Computed values

Q: What does DFT (r2SCAN) give for Au4InBi (F-43m)?
A: The position of the reflectivity dip is 630 nm and the reflectivity at the dip is 44 %.

Task: estimate the r²SCAN+rVV10 result for Pa1 Rb2 S6 U1 (Fm-3m).
Answer: electric field gradient Vzz at Rb 0.00 ×10²¹ V/m², electric field gradient Vzz at U 0.00 ×10²¹ V/m², electric field gradient Vzz at S -0.37 ×10²¹ V/m², EFG asymmetry (S) 0.00, absolute value of eQV_zz/h at the sulfur nucleus 0.629 MHz and highest nuclear quadrupole resonance frequency of sulfur 0.314 MHz

Task: estimate the r²SCAN+rVV10 with HSE06 band edges result for trigonal ZrTe2(0001) deposited on cubic Lu2O3(110) (remark: this method failed a lab check: a barrier's change between two metals on one substrate).
Answer: n-type SBH 4.32 eV and p-type SBH 1.39 eV

Q: What does r²SCAN+rVV10 give for melt-quenched amorphous GeAsSe (atomic ratio Ge:As:Se = 38:29:33) (remark: a learned potential made the glass)?
A: The electronic dielectric constant is 13.1 and the static dielectric constant ε0 is 18.3.

Q: What does PET-MAD-S 1.6 (machine-learned potential) give for Ir3 Sc2 Ti2 (R-3m) (-1.5% [1-100] uniaxial strain)?
A: The mean atomic volume is 17.4 Å3/atom.

Task: estimate the mTASK result for the Ag3 Ga2 Sr1(100) surface (C2/m) (thickness t = 14.8 Å).
Answer: density of states within about 0.2 eV of the Fermi energy 0.326 states/eV per atom

Task: estimate the DFT (r2SCAN) result for C2 Ni1 U1 (P4/nmm).
Answer: volumetric mass density 11.85 g cm⁻³, signed distance to the hull of all other phases (positive above) 20 meV/atom, crystal binding energy relative to isolated atoms 6.54 eV per atom and DOS at the Fermi level 0.28 per eV per atom

Task: estimate the hybrid DFT (HSE06) result for the V_In–Si_In pair in bixbyite In2O3 (remark: the host may rearrange around Si_In–v_In(+3); another spin is within 0.1 eV).
Answer: net magnetic moment of the defect with charge +3 1 μB

Task: estimate the DFT-LDA result for In2MoO6 (I-42m).
Answer: GH 45.99 GPa, VRH-averaged elastic modulus E 125.8 GPa, C11 192.4 GPa, C12 152.6 GPa and C13 123.4 GPa

Task: estimate the r²SCAN+rVV10 result for Cs1 N9 Y3 Zr5 (P6_3mc).
Answer: modulus of rigidity (G) 107 GPa and Young's modulus (Y) 267 GPa

Q: What does r²SCAN+rVV10 give for La4YBi5 (I4/m)?
A: The modulus of rigidity (G) is 31.2 GPa, the Young's modulus (Y) is 78.6 GPa, the Poisson's ratio (μ) is 0.26, the volumetric mass density is 7.94 g cm⁻³, the bulk modulus (K) is 54.3 GPa and the universal elastic anisotropy index is 1.6.

Q: What does r²SCAN+rVV10 give for C10H10ClNO3 (P-1)?
A: The mean atomic volume is 9.6 Å3/atom.

Task: estimate the r²SCAN with HSE06 band edges result for a F_O center in Ba1 O3 Sn2 (C2/c) (Wyckoff 4e, fractional coordinates (0, 0.63, 0.25), defect formation energy minimized over allowed chemical potentials).
Answer: formation energy at the VBM for charge state 0 1.64 eV and formation energy at the VBM for charge state -1 2.65 eV

Task: estimate the DFT (r2SCAN) result for Cu1 In2 Zr6 (P-62m).
Answer: average QTAIM atomic volume of Zr 19.5 Å^3, average QTAIM atomic volume of Cu 22.2 Å^3 and average QTAIM atomic volume of In 28.8 Å^3

Q: What does r²SCAN+rVV10 give for the Ge2 Ni3 Pd3 Si1(10-10) surface (P-62m) (thickness t = 21.5 Å)?
A: The density of states within about 0.2 eV of the Fermi energy is 0.304 states/eV per atom.

Task: estimate the DFT (r2SCAN) result for Al1 Bi2 Sc6 (P-62m).
Answer: lightness (L*) 71, a* 7, color parameter b* 3 and colour coordinate C* (CIELAB) 8